DFT results

- AlTi (C2/m): r²SCAN avg. 1NN shell distance (Ti site) 2.818 Å